Computed values

Compound, Symmetry, Case, lab value, Functional, Remark, Result
Ta7Li3O19, P6_3/m, -, -, r2SCAN, has imaginary modes; without LO-TO splitting, top zone-centre optical mode 999 cm^-1
"Ba0.5Pb0.5Zr0.25Ti0.75O3–NaTaO3 heterointerface, pseudomorphic on KTaO3(001)", -, -, -, a dielectric-dependent hybrid with spin–orbit coupling, this method failed a lab check: barrier for electrons, conduction band offset ΔE_c (positive if lower in Ba0.5Pb0.5Zr0.25Ti0.75O3) 0.574 eV
TiRhTe4, C2/m, -, -, r2SCAN+rVV10, -, shear modulus G 15.1 GPa; Young's modulus 38.9 GPa; Poisson's coefficient ν 0.29; density ρ 6.87 g/cm³; B 28.1 GPa; universal elastic anisotropy index 1.3
zinc aluminate spinel, -, -, "formation enthalpy = -2071.1 kJ/mol (cubic, 298 K)", PBEsol, -, heat of formation -2.74 eV per atom
Ta2Th2O9, C222_1, -, -, r2SCAN, -, computed direct gap E_g^dir 3.92 eV; computed E_gap with SO coupling 3.78 eV
Ti3NiZnMgO9, P3, -, -, r2SCAN+U, -, density ρ 4.71 g/cm³; energy relative to competing phases 12 meV atom⁻¹
SnPd5Y, P4/mmm, -, -, r2SCAN, -, imaginary dielectric function ε_2 (interband only) at 0.5 eV 6.0; imaginary dielectric function ε_2 (interband only) at 0.75 eV 13; imaginary dielectric function ε_2 (interband only) at 1 eV 21; imaginary dielectric function ε_2 (interband only) at 1.25 eV 23; imaginary dielectric function ε_2 (interband only) at 1.5 eV 30; imaginary dielectric function ε_2 (interband only) at 2 eV 28
HgCd3S4, P-43m, -, -, HSE06, -, computed direct gap E_g^dir 1.66 eV; computed E_gap with SO coupling 1.65 eV
Ti2Cr3La3Ba2O15, Cmmm, -, -, r2SCAN+U, -, net magnetization 0.00 μ_B/atom
OsCs2O2Cl4, I4/mmm, -, -, r2SCAN+rVV10, -, electron effective mass m* 11.00 mₑ
GeMo2N4, I-4m2, -, -, r2SCAN, -, density ρ 7.61 g/cm³; energy relative to competing phases 135 meV atom⁻¹; E_coh 5.19 eV per atom; DOS at the Fermi level 0.11 per eV per atom
AlGeS3, R-3, -, -, HSE06, -, computed energy band gap 2.78 eV
AgZr3N, Pm-3m, -, -, r2SCAN, -, electric field gradient V_zz at Zr -14.4 ×10²¹ V/m²; η_Q(Zr) 0.00; absolute value of the nuclear quadrupole coupling constant of zirconium 61.4 MHz; frequency of the uppermost Zr NQR line 18.4 MHz; electric field gradient V_zz at Ag 0.00 ×10²¹ V/m²; electric field gradient V_zz at N 0.00 ×10²¹ V/m²
ordered GeS0.25Se0.25Te0.5, R3m, -, -, PBEsol, -, Hill-averaged shear modulus G_H 28.43 GPa; Hill-averaged Young's modulus 70.99 GPa; elastic modulus C11 111.5 GPa; elastic modulus C12 25.92 GPa; elastic modulus C13 28.31 GPa
IrNb3N, Cmcm, -, -, r2SCAN, -, heat of formation -0.81 eV per atom
film of hexagonal WS2(0001) on orthorhombic GeS(100), -, -, -, r2SCAN+rVV10 with HSE06 band edges, -, valence band offset ΔE_v (positive if lower in GeS) -0.296 eV; conduction band offset ΔE_c (positive if lower in GeS) -0.481 eV
gold(I) fluoride (AuF), Pnma, -, -, r2SCAN+rVV10, -, bulk modulus B_0 49 GPa
AgPbO2, P4/mmm, -, -, r2SCAN, -, lowest optical phonon frequency at Γ (imaginary shown as negative) -130.0 cm^-1
Bi12Se19, R-3m, -, -, r2SCAN+rVV10, -, density ρ 7.46 g/cm³; energy relative to competing phases 39 meV atom⁻¹; E_coh 3.03 eV per atom; DOS at the Fermi level 0.13 per eV per atom
Sn2Si5C, I-4, biaxially strained by +2.4% in the (001) plane, -, PBEsol, -, volume per atom 20.1 Å3/atom
Ni2WV, P2_1/m, -, -, r2SCAN, -, volume per atom 12.4 Å3/atom
(011) Zn5Au5Sr2 surface, Pmmm, -, -, r2SCAN, -, surface energy per unit area 0.89 J/m2
GaMgBaLiS4, I-4, -, -, r2SCAN, -, high-frequency relative permittivity 4.55; min. optical phonon freq. (Γ point) 99 cm^-1; maximum zone-center phonon frequency with LO-TO splitting 410 cm^-1; mean polar phonon frequency 179 cm^-1
Y2BrCl2, C2/m, -, -, r2SCAN+rVV10, -, elastic stiffness C46 4.6 GPa